Simulation summary

We ran r²SCAN+rVV10 on CrSiTeO8 (P21/c) and found that its magnetic moment is 0.00 μB/formula unit. We ran r²SCAN+D4 on trigonal MoTeSe (P-3m1) and found that its magnetic moment is 0.00 μB/formula unit.